Computed values

Bi1 Sb1 Sc2 in P63/mmc, #194 by r2SCAN meta-GGA -> volume of the conventional unit cell 212.1 Å³, number of atoms in the cell 8
Al3 As2 Ga1 N2 in P1, #1 by MACE-MPA-0 (machine-learned potential) (remark: doubtful: it relaxed to a cell whose proportions differ from the given one's by over 8%) -> volume of the conventional unit cell 127.5 Å³, number of atoms in the cell 8
In4 N3 Sb1 in Pm, #6 by r2SCAN+SOC -> volume of the conventional unit cell (8 atoms) 155.1 Å³
Ba2 F2 Mg1 Te2 in P-4m2, #115 by SevenNet-0 (machine-learned potential) -> volume of the conventional unit cell 202.5 Å³, number of formula units Z 1, volume per atom 28.92 Å³
Nb3 Si2 W1 in C2, #5 by AM05 -> volume of the conventional unit cell 372.9 Å³, number of atoms in the cell 24, volume per atom 15.54 Å³
ordered ZnTe0.5Se0.5 in P-4m2, #115 by PET-MAD-S 1.6 (machine-learned potential) -> volume of the conventional unit cell 102.3 Å³, number of atoms in the cell 4
fluorite-type PtSn2 in Fm-3m, #225 by optB86b-vdW -> volume of the conventional unit cell 275.7 Å³, number of formula units Z 4, volume per atom 22.98 Å³
A15 Mo3Re by r2SCAN meta-GGA -> volume of the conventional unit cell 124.4 Å³, number of atoms in the cell 8
ordered KBr0.25Cl0.75 in Imm2, #44 by MS0 -> volume of the conventional unit cell 646.1 Å³, number of atoms in the cell 16
S3 Se1 Te1 Zn5 in R3m, #160 by DFT (PBEsol) -> volume of the conventional unit cell (hexagonal axes) 643.9 Å³, number of formula units Z 3
Ge3 Ru4 Si1 in R3, #146 by PET-OMat-S+D3(BJ) (machine-learned potential) -> volume of the conventional unit cell (hexagonal axes) 331.4 Å³, number of formula units Z 3
Cd2 Hg1 S1 Se2 in P3m1, #156 by Stillinger-Weber (force field) -> volume of the conventional unit cell 322.3 Å³, number of formula units Z 2, volume per atom 26.86 Å³